Calculated properties

Within SCAN+rVV10, C3H12BN in R3m is found to have a unit cell volume (hexagonal axes, Z = 3) of 377.5 Å³.
Within r2SCAN meta-GGA, YAg in Pm-3m is found to have a unit cell volume of 47.64 Å³ and a number of atoms in the cell of 2.
Within rev-vdW-DF2, AuGe2 in Pbca is found to have a unit cell volume (12 atoms) of 239.3 Å³.
Li2ZnSiS2Te2 in C2 was studied in WC, where its unit cell volume (16 atoms) equals 366.6 Å³.